Calculated properties

compound, space group, system, method, remark, result, experimental value
orthorhombic cadmium beryllium selenide CdBe₂Se₃, "Fdd2, #43", -, HSE06, -, calculated band gap 3.3 eV, -
tetragonal intermetallic La₂Pt₃Zn₄In, "P4̄m2, #115", -, r²SCAN, -, permittivity at 633 nm (ε1) -7.2; permittivity at 633 nm (ε2) 14, -
SrCrO4, I41/a, "interstitial O, in the growth that favours it most", r2SCAN with HSE06 band edges, further charges may be stable, formation energy with Fermi level at valence band top (charge +1) 1.63 eV; formation energy with Fermi level at valence band top (charge 0) 2.74 eV; formation energy with Fermi level at valence band top (charge -1) 6.10 eV; formation energy with Fermi level at valence band top (charge -2) 9.34 eV, -
BaTe, Pm-3m, at 300 K, r2SCAN+rVV10, -, frequency below which heat is carried (50%) 46 cm-1; frequency below which heat is carried (90%) 80 cm-1, -
monoclinic sodium palladium chromium sulfide Na₃PdCr₂S₆, "C2/m, #12", -, HSE06, -, calculated band gap 1.0 eV, -
rhombohedral cobalt oxyhydroxide, "R3m, #160", -, r²SCAN, -, bulk modulus 151 GPa, -
NiIrBi6, C2/m, -, r2SCAN+rVV10, -, resistivity times mean free path along worst axis 35.1 ×10⁻¹⁶ Ω m², -
monoclinic Mg₆Cd₂Zn₄Te₃Se₉, "Pm, #6", -, PBEsol, -, density 4.460 g/cm³; mean distance to the nearest neighbour 2.550 Å; lattice constant a 7.299 Å; lattice constant b 4.227 Å; lattice constant c 20.96 Å; β of the conventional cell 96.56 °, -
Au(001) on ZrO2(111) (baddeleyite structure), -, -, r2SCAN+rVV10, this method failed a lab check: a work of adhesion's change between two substrates, work of separation 0.73 J/m²; work of adhesion (at most twice the metal's surface energy) 0.73 J/m²; contact angle 118 degrees, -
tetragonal intermetallic Ca₂Ni₄GaSn₃, "P4̄m2, #115", -, r²SCAN, -, "electrons per atom (filled shells, Ni 3d) 9.0; band centre from the Fermi level (filled shells, Ni 3d) -1.76 eV; electrons per atom (filled shells, Ga 4s) 1.4; band centre from the Fermi level (filled shells, Ga 4s) -6.35 eV; electrons per atom (filled shells, Ga 4p) 2.5; band centre from the Fermi level (filled shells, Ga 4p) -3.02 eV", -
cubic intermetallic BaCaAuBi, "F4̄3m, #216", -, r2SCAN+rVV10, without LO-TO splitting, top optical phonon 130 cm⁻¹, -
triclinic Sn(PO₄)(OH), "P1̄, #2", -, r2SCAN shifted to the HSE06 gap, -, onset of direct absorption at 1 per μm 6.21 eV; calculated onset above band gap 0.94 eV; onset of direct absorption at 10 per μm 6.84 eV; direct absorption at 589 nm 0.00 per μm; efficiency of an ideal solar cell 0.5 μm thick by direct absorption 0.0 %, -
trigonal rubidium sodium cobalt chloride Rb₃NaCo₂Cl₈, "P3̄m1, #164", -, r2SCAN+U+rVV10, -, net moment 0.0 μB per atom, -
orthorhombic indium gallium aluminum phosphide InGaAlP₃, "Cmc2₁, #36", -, PBEsol, -, mean electron mass 0.21 electron masses, -
orthorhombic intermetallic In₂GaBi₂, "Ibam, #72", -, r2SCAN+rVV10, -, nearest neighbours (Ga–Ga) 2.70 Å; nearest neighbours (In–Ga) 3.06 Å; nearest neighbours (Ga–Bi) 3.30 Å, -
monoclinic AsTeSe₃, "P2₁/m, #11", -, HSE06 + spin-orbit coupling, -, undoped Seebeck coefficient (300 K) 2 μV/K; undoped Seebeck coefficient (600 K) 4 μV/K; undoped Seebeck coefficient (900 K) 5 μV/K, -
L12 ZrPt3, Pm-3m, -, r²SCAN, -, electron phonon coupling lambda 0.06; three lowest branches share of lambda 28 %; superconducting temperature 0.00 K; superconducting temperature anisotropic 0.00 K; Sommerfeld coefficient with phonon enhancement 1.2 mJ/(K² mol of formula units); states of both spins at Fermi level 0.12 per eV per atom, -
monoclinic thallium copper chromium chloride TlCuCrCl₆, "C2, #5", -, r2SCAN+U+rVV10, -, energy above hull 54 meV/atom; density 3.82 g/cm³; formation energy with spin-orbit coupling -1.082 eV/atom, -
monoclinic cesium sodium vanadium fluoride Cs₂NaVF₆, "C2/m, #12", -, r2SCAN+U, -, energy above hull 0.0 meV/atom; density 4.38 g/cm³, -
cubic intermetallic ZrZnCoAl, "F4̄3m, #216", -, r²SCAN, -, lowest optical phonon at the zone centre (negative if imaginary) 133.4 cm⁻¹, -
MnPd2O6, P-31m, "sheet, 1 layer", r2SCAN+rVV10, -, cleavage energy 0.4 J/m², -
triclinic Sr₁₆Ag₂Zr₃Ti₁₁O₄₆(O₂), "P1, #1", -, r2SCANh, -, calculated band gap 2.2 eV, -
orthorhombic aluminum arsenate, "Cmmm, #65", -, r2SCAN shifted to the HSE06 gap, -, refractive index at long wavelengths 1.87; electronic permittivity 3.49; refractive index at 589 nm 1.89; birefringence at long wavelengths 0.089; birefringence at 589 nm 0.089; Abbe number 52, "AlAsO4 (trigonal, P3121): refractive index 1.596 (at 589.6 nm)"
tetragonal zirconium ruthenium aluminum carbide ZrRu₆AlC₂, "P4/mmm, #123", -, r²SCAN, -, volume 13 Å³ per atom, -
monoclinic cesium strontium iodide Cs₂Sr₃I₈, "C2/m, #12", -, r2SCAN shifted to the HSE06 gap + spin-orbit coupling, -, onset of direct absorption at 1 per μm 4.89 eV; calculated onset above band gap 0.09 eV; onset of direct absorption at 10 per μm 5.29 eV; direct absorption at 589 nm 0.00 per μm; efficiency of an ideal solar cell 0.5 μm thick by direct absorption 0.0 %, -
triclinic magnesium hafnium vanadium oxide MgHfV₂O₆, "P1, #1", -, r2SCAN+U, -, energy of formation -3.0 eV per atom, -
monoclinic intermetallic Ca₂Au₇Zn₂, "C2/m, #12", -, r²SCAN, -, calculated band gap 0.0 eV, -
monoclinic Sr₄Te₃Se, "P2/c, #13", -, r2SCAN+rVV10, -, energy above hull 16 meV/atom; cohesive energy 4.36 eV/atom; density 4.77 g/cm³; formation energy with spin-orbit coupling -2.105 eV/atom, -
orthorhombic AgHg₂BS₄, "Pmn2₁, #31", "vacancy on the Ag sublattice, growth conditions most conducive to defect formation", r2SCAN with HSE06 band edges, further charges may be stable, formation energy with Fermi level at valence band top (charge +3) 0.04 eV; formation energy with Fermi level at valence band top (charge +2) 0.29 eV; formation energy with Fermi level at valence band top (charge +1) 0.54 eV; formation energy with Fermi level at valence band top (charge -1) 1.26 eV, -
tetragonal lanthanum oxytelluride, "I4/mmm, #139", -, r2SCAN+rVV10, -, net moment 0.0 μB per atom, -
tetragonal iron cobalt platinum nitride Fe₂CoPtN, "P4/mmm, #123", -, HSE06, -, calculated band gap 0.0 eV, -
monoclinic La₆GeSb₅, "C2/m, #12", -, r2SCAN+rVV10, -, volume 34 Å³ per atom, -